Calculations on KNbO3(010) [Amm2] on Si(110) [Fd-3m], fit 2 with r²SCAN+rVV10 yield a W_sep of 1.57 J/m², a shortest nearest-neighbor distance across the interface of 1.68 Å and an interface dipole potential step ΔV of -0.616 eV.

With r²SCAN+rVV10, we obtain for Bi2O2Te(103) [I4/mmm] on SnSb2Te4(0001) [R-3m] a W_sep of 0.390 J/m², a shortest nearest-neighbor distance across the interface of 3.16 Å and an interface dipole potential step ΔV of 0.0772 eV.

With r²SCAN+rVV10, we obtain for Cr(110) on MgAl2O4(001) (remark: this method failed a lab check: a work of adhesion's change between two substrates) a W_sep of 1.16 J/m², a work of adhesion (lesser of the work of separation and twice the metal surface energy) of 1.16 J/m² and a Young contact angle θ_Y of 129 deg.

Calculations on Im-3m K(110) on Fm-3m Mg2Si(111) with r²SCAN+rVV10 (remark: this method failed a lab check: work of separation) yield a W_sep of 0.342 J/m².

Calculations on TiTe2(0001) [P-3m1] on ZrTe(11-20) [P-6m2] with r²SCAN+rVV10 yield a W_sep of 0.899 J/m², a shortest nearest-neighbor distance across the interface of 3.07 Å and a contact potential difference of 1.37 eV.

With r²SCAN+rVV10, we obtain for SrF2(110) [Fm-3m] on SnO2(100) [P42/mnm] a W_sep of 0.671 J/m², a shortest nearest-neighbor distance across the interface of 2.05 Å and an interface dipole potential step ΔV of -2.40 eV.

With r²SCAN+rVV10, we obtain for 4H SiC(10-10) on GaN(10-10) [P63mc] a W_sep of 2.61 J/m², a shortest nearest-neighbor distance across the interface of 1.58 Å and an interface dipole potential step ΔV of 0.583 eV.

Calculations on Ba3As2O8(01-12) [R-3m] on SrF2(110) [Fm-3m] with r²SCAN+rVV10 yield a W_sep of 0.89 J/m², a shortest nearest-neighbor distance across the interface of 2.37 Å and an interface dipole potential step ΔV of 0.81 eV.

Calculations on SrSi6N8(010) [Imm2] on Li2Te(111) [Fm-3m] with r²SCAN+rVV10 yield a W_sep of 0.720 J/m², a shortest nearest-neighbor distance across the interface of 1.89 Å and an interface dipole potential step ΔV of 3.11 eV.

With r²SCAN+rVV10, we obtain for BAs(110) [F-43m] on GaBO3(10-14) [R-3c] a W_sep of 1.73 J/m², a shortest nearest-neighbor distance across the interface of 1.43 Å and an interface dipole potential step ΔV of 0.344 eV.

Calculations on Li(110) [Im-3m] on SrGa4(112) [I4/mmm] with r²SCAN+rVV10 yield a W_sep of 1.38 J/m², a shortest nearest-neighbor distance across the interface of 2.58 Å and a contact potential difference of -0.586 eV.

With r²SCAN+rVV10, we obtain for P3121 IrGe4(10-10) on Pc Ag2ZnSiS4(010) (remark: this method failed a lab check: work of separation) a W_sep of 0.94 J/m².

Calculations on Pm-3m RbCaF3(100) on P42/mnm SnO2(100) with r²SCAN+rVV10 yield a W_sep of 0.896 J/m², a shortest nearest-neighbor distance across the interface of 2.11 Å and an interface dipole potential step ΔV of -2.78 eV.

Calculations on Ni(111) on ZnGa2O4(001) with r²SCAN+rVV10 (remark: this method failed a lab check: a work of adhesion's change between two substrates) yield a W_sep of 1.50 J/m², a work of adhesion (lesser of the work of separation and twice the metal surface energy) of 1.50 J/m² and a Young contact angle θ_Y of 113 deg.

Calculations on WC(11-20) [P-6m2] on SrTl(111) [Pm-3m] with r²SCAN+rVV10 yield a W_sep of 2.44 J/m², a shortest nearest-neighbor distance across the interface of 2.61 Å and a contact potential difference of 1.21 eV.

With r²SCAN+rVV10, we obtain for P42/nmc ZrO2(001) on P21/c Ca3WO6(001) a W_sep of 1.88 J/m², a shortest nearest-neighbor distance across the interface of 2.03 Å and an interface dipole potential step ΔV of 1.92 eV.

Calculations on Pt(001) on rutile-structured GeO2(110) with r²SCAN+rVV10 (remark: this method failed a lab check: a work of adhesion's change between two substrates) yield a W_sep of 1.36 J/m², a work of adhesion (lesser of the work of separation and twice the metal surface energy) of 1.36 J/m² and a Young contact angle θ_Y of 117 deg.

With r²SCAN+rVV10, we obtain for In4Sn3O12(001) [P-1] on KNdS2(0001) [R-3m] a W_sep of 0.49 J/m² and a shortest nearest-neighbor distance across the interface of 2.55 Å.

With r²SCAN+rVV10, we obtain for Au(111) [Fm-3m] on Sm2O2S(0001) [P-3m1] (remark: this method failed a lab check: work of separation) a W_sep of 0.859 J/m².

Calculations on CuAl2(110) [I4/mcm] on AlAs(110) [F-43m] with r²SCAN+rVV10 (remark: this method failed a lab check: work of separation) yield a W_sep of 1.08 J/m².

Calculations on Pt2Ge3(100) [Pnma] on NiF2(110) [P42/mnm] with r²SCAN+rVV10 (remark: this method failed a lab check: work of separation) yield a W_sep of 0.82 J/m².

With r²SCAN+rVV10, we obtain for ZnS(100) [F-43m] on Ba4Sb2O(001) [I4/mmm] a W_sep of 1.44 J/m², a shortest nearest-neighbor distance across the interface of 2.53 Å and an interface dipole potential step ΔV of 0.796 eV.

With r²SCAN+rVV10, we obtain for NiAl(110) [Pm-3m] on CrB4(101) [Pnnm] a W_sep of 3.32 J/m², a shortest nearest-neighbor distance across the interface of 2.01 Å and a contact potential difference of -0.455 eV.

With r²SCAN+rVV10, we obtain for Ac(111) [Fm-3m] on SrF2(111) [Fm-3m] (remark: this method failed a lab check: work of separation) a W_sep of 0.766 J/m².